Computed values

Task: estimate the r2SCAN with spin–orbit coupling result for AuNaS₃ (space group C2/c).
Answer: hole-band spin splitting 0.00 meV, valence-band spin-splitting constant 0.00 eV Å, SOC-induced conduction-band spin splitting 0.00 meV and spin-splitting coefficient α_CB 0.00 eV Å

Q: What does r2SCAN with spin–orbit coupling give for Se₂Te (space group P1)?
A: The hole-band spin splitting is 160 meV and the SOC-induced conduction-band spin splitting is 30 meV.

Q: What does r2SCAN with spin–orbit coupling give for AcCs₃La₂S₆ (space group C2/m)?
A: The hole-band spin splitting is 0.00 meV, the valence-band spin-splitting constant is 0.00 eV Å, the SOC-induced conduction-band spin splitting is 0.00 meV and the spin-splitting coefficient α_CB is 0.00 eV Å.

Q: What does r2SCAN with spin–orbit coupling give for FrO₃Pd₂ (space group R3̄m)?
A: The hole-band spin splitting is 0.00 meV, the valence-band spin-splitting constant is 0.00 eV Å, the SOC-induced conduction-band spin splitting is 0.00 meV and the spin-splitting coefficient α_CB is 0.00 eV Å.

Q: What does r2SCAN with spin–orbit coupling give for B₂S₄Sr (space group Cc)?
A: The hole-band spin splitting is 0.00 meV and the SOC-induced conduction-band spin splitting is 2 meV.

Task: estimate the r2SCAN with spin–orbit coupling result for ZnBeF₄ (zinc tetrafluoroberyllate) (space group I4̄).
Answer: hole-band spin splitting 0.00 meV and SOC-induced conduction-band spin splitting 0.00 meV

Q: What does r2SCAN with spin–orbit coupling give for C4H2Cl2N2 (space group P21/c)?
A: The hole-band spin splitting is 0.00 meV, the valence-band spin-splitting constant is 0.00 eV Å, the SOC-induced conduction-band spin splitting is 0.00 meV and the spin-splitting coefficient α_CB is 0.00 eV Å.

Q: What does r2SCAN with spin–orbit coupling give for BaLiMoN₃ (space group Cmcm)?
A: The hole-band spin splitting is 0.00 meV, the valence-band spin-splitting constant is 0.00 eV Å, the SOC-induced conduction-band spin splitting is 0.00 meV and the spin-splitting coefficient α_CB is 0.00 eV Å.

Task: estimate the r2SCAN with spin–orbit coupling result for La3NbO7 (space group C2221).
Answer: hole-band spin splitting 3 meV, SOC-induced conduction-band spin splitting 0.00 meV and spin-splitting coefficient α_CB 0.10 eV Å

Task: estimate the r2SCAN with spin–orbit coupling result for Cl₆K₂NaSb (space group P2₁/c).
Answer: hole-band spin splitting 0.00 meV, valence-band spin-splitting constant 0.00 eV Å, SOC-induced conduction-band spin splitting 0.00 meV and spin-splitting coefficient α_CB 0.00 eV Å

Task: estimate the r2SCAN with spin–orbit coupling result for Ca₂CrMgN₄ (space group Pmn2₁).
Answer: hole-band spin splitting 0.00 meV and SOC-induced conduction-band spin splitting 0.00 meV

Task: estimate the r2SCAN with spin–orbit coupling result for Al₃F₁₂K₂Rb (space group R3̄m).
Answer: hole-band spin splitting 0.00 meV, valence-band spin-splitting constant 0.00 eV Å, SOC-induced conduction-band spin splitting 0.00 meV and spin-splitting coefficient α_CB 0.00 eV Å

Q: What does r2SCAN with spin–orbit coupling give for AcLaNa₂Se₄ (space group P2/m)?
A: The hole-band spin splitting is 0.00 meV, the valence-band spin-splitting constant is 0.00 eV Å, the SOC-induced conduction-band spin splitting is 0.00 meV and the spin-splitting coefficient α_CB is 0.00 eV Å.

Q: What does r2SCAN with spin–orbit coupling give for CuInS₂ (copper indium sulfide) (space group R3m)?
A: The hole-band spin splitting is 0.00 meV, the SOC-induced conduction-band spin splitting is 0.00 meV and the spin-splitting coefficient α_CB is 0.05 eV Å.

Task: estimate the r2SCAN with spin–orbit coupling result for La3YTi4O14 (space group R-3m).
Answer: hole-band spin splitting 0.00 meV, valence-band spin-splitting constant 0.00 eV Å, SOC-induced conduction-band spin splitting 0.00 meV and spin-splitting coefficient α_CB 0.00 eV Å

Q: What does r2SCAN with spin–orbit coupling give for H₇O₈P₃U (space group P2₁2₁2₁)?
A: The hole-band spin splitting is 2 meV and the SOC-induced conduction-band spin splitting is 3 meV.

Q: What does r2SCAN with spin–orbit coupling give for C₁₄H₂₀O₈ (space group C2)?
A: The hole-band spin splitting is 0.00 meV and the SOC-induced conduction-band spin splitting is 0.00 meV.

Task: estimate the r2SCAN with spin–orbit coupling result for CdCl₉Cs₃Pb₂ (space group P3̄m1).
Answer: hole-band spin splitting 0.00 meV, valence-band spin-splitting constant 0.00 eV Å, SOC-induced conduction-band spin splitting 0.00 meV and spin-splitting coefficient α_CB 0.00 eV Å

Task: estimate the r2SCAN with spin–orbit coupling result for ordered LiHf₀.₅Ti₀.₅IrSn (space group P4̄m2).
Answer: hole-band spin splitting 12 meV, valence-band spin-splitting constant 0.20 eV Å and SOC-induced conduction-band spin splitting 0.00 meV

Q: What does r2SCAN with spin–orbit coupling give for Ca₂S₄Zr (space group Pbam)?
A: The hole-band spin splitting is 0.00 meV, the valence-band spin-splitting constant is 0.00 eV Å, the SOC-induced conduction-band spin splitting is 0.00 meV and the spin-splitting coefficient α_CB is 0.00 eV Å.

Q: What does r2SCAN with spin–orbit coupling give for Cl₆CuLuRb₂ (space group Fm3̄m)?
A: The hole-band spin splitting is 0.00 meV, the valence-band spin-splitting constant is 0.00 eV Å, the SOC-induced conduction-band spin splitting is 0.00 meV and the spin-splitting coefficient α_CB is 0.00 eV Å.

Q: What does r2SCAN with spin–orbit coupling give for C₁₉H₁₁N₃ (space group P1̄)?
A: The hole-band spin splitting is 0.00 meV, the valence-band spin-splitting constant is 0.00 eV Å, the SOC-induced conduction-band spin splitting is 0.00 meV and the spin-splitting coefficient α_CB is 0.00 eV Å.

Q: What does r2SCAN with spin–orbit coupling give for CaF₆Li₂Zn (space group R3)?
A: The hole-band spin splitting is 2 meV and the SOC-induced conduction-band spin splitting is 0.00 meV.

Q: What does r2SCAN with spin–orbit coupling give for PdAlPaO6 (space group P312)?
A: The hole-band spin splitting is 12 meV and the SOC-induced conduction-band spin splitting is 43 meV.